[r2SCAN+D4] beta-V2O5: mass per unit volume = 3.82 g/cm³, E_hull (compound itself excluded from the hull) = 24 meV atom⁻¹ [experiment: V2O5 (Pmmn): density 3.35 g/cm³ (298 K)]
[r2SCAN with HSE06 band edges] Ru2Si on a ZnO (000-1) substrate (remark: this method failed its lab check): ΦBn = -0.52 eV, ΦBp = 3.02 eV
[r2SCAN+rVV10] non-crystalline GeSbTeSe (atomic ratio Ge:Sb:Te:Se = 40:26:14:20) (remark: a learned potential made the glass): average Born effective charge of Ge = 1.40 e, average Born effective charge of Sb = 0.68 e, average Born effective charge of Se = -2.27 e, average Born effective charge of Te = -1.81 e
[PET-MAD-S 1.6 (machine-learned potential)] Y2ScInN4 (space group Pmmm): min. optical phonon freq. at Γ (imag. as negative) = 83.35 cm^-1
[r²SCAN] Ba2PtAu (space group Amm2): PDOS(EF) of barium 5d orbitals per eV per atom of Ba = 0.67, PDOS(EF) of platinum 5d orbitals per eV per atom of Pt = 0.11, PDOS(EF) of gold 5d orbitals per eV per atom of Au = 0.033
[r²SCAN] Zn2RhO4 (space group P4_122): occupation n_3d per Zn atom = 9.9, barycentre of the filled part of the Zn 3d band referenced to the Fermi energy = -5.09 eV, occupation n_4d per Rh atom = 7.0, barycentre of the filled part of the Rh 4d band referenced to the Fermi energy = -3.11 eV, occupation n_2p per O atom = 5.1, barycentre of the filled part of the O 2p band referenced to the Fermi energy = -3.83 eV
[r2SCAN+rVV10] LiUCl6 (space group C2): saturation magnetisation μ_0M_s = 0.056 T
[r²SCAN] BaMg5Zn2 (space group Immm): mean Bader effective charge QB of Ba = 1.14 e, mean Bader effective charge QB of Mg = 0.99 e, mean Bader effective charge QB of Zn = -3.05 e
[r²SCAN] ScAgAu2 (space group Pmmn): ε2 at 3 eV excluding the intraband (Drude) term = 6.8, ε2 at 5 eV excluding the intraband (Drude) term = 8.8
[r²SCAN] Zr3AgZn2 (space group P4/mmm), biaxially strained by +1.6% in the (001) plane: min. optical phonon freq. at Γ (imag. as negative) = 82.27 cm^-1
[r²SCAN] Nb2RhIr5 (space group Pbam): DOS(EF) (with SOC) = 0.33 per eV per atom, cohesive energy with SOC = 6.90 eV atom⁻¹
[r2SCAN+rVV10] Pd3S (111)/cubic SrZrO3 (100) interface: shortest film–substrate distance = 2.12 Å, interface dipole barrier = 0.98 eV
[r²SCAN] Sr2Ti2O5 (space group P4/mmm), (101) surface, ending in Sr over TiO and, on the other side, ending in TiO over O: average surface energy of the two slab faces = 1.18 J m⁻², average isotropic surface stress (positive = tensile) = 1.1 N/m
[EAM (force field)] TiW4 (space group I4/m): min. optical phonon freq. at Γ (imag. as negative) = 127.4 cm^-1
[r²SCAN] Zn2TiON2 (space group Cmc2_1): density of states effective mass for electrons = 1.5 m0, NC (300 K) = 4.5e+19 per cm³, energy difference between the first and second conduction bands = 0.34 eV, mh = 1.7 m0, mdh* = 3.0 m0, effective density of states for holes at T = 300 K = 1.3e+20 per cm³
[r²SCAN] Y2Zn17 (space group R-3m): mean Bader effective charge QB of Y = 1.62 e, mean Bader effective charge QB of Zn = -0.19 e
[r2SCAN+rVV10] CaF2 (111)/RuSi (100) interface, lattice match 2: interfacial work of separation = 0.659 J m⁻², shortest film–substrate distance = 1.80 Å, interface dipole barrier = -1.17 eV
[r²SCAN] (101) Fe7Al12 surface (space group P-1): WF = 4.18 eV
[r2SCAN+rVV10 with HSE06 band edges] monoclinic Ga2O3 (100) covered by Bi2Al4O9 (010): valence band offset ΔEv (positive if lower in Ga2O3) = 0.775 eV, conduction band offset ΔEc (positive if lower in Ga2O3) = 0.466 eV
[r2SCAN+U] CrV2(PO4)3 (space group C2/c): main component Vzz of the EFG tensor at Cr = -1.72 ×10²¹ V/m², Cr quadrupolar asymmetry parameter ηQ = 0.62, Cr NQCC (absolute value) = 6.25 MHz, highest ν_NQR(Cr) = 3.32 MHz, main component Vzz of the EFG tensor at V = 6.99 ×10²¹ V/m², V quadrupolar asymmetry parameter ηQ = 0.97
[r2SCAN+rVV10] SrLaSeS (space group R3m): (ρλ)_max (worst transport axis) = 24.7 ×10⁻¹⁶ Ω m²
[r²SCAN] CrRuIr6 (space group P4/mmm): net magnetization = 0.00 μ_B/atom
[HSE] Sr2ON2 (space group I41/amd): calculated smallest valence-to-conduction band separation at the same k-point = 1.55 eV
[r²SCAN] CoSb3 (space group Im-3): effective LO phonon energy ħω_LO = 29 meV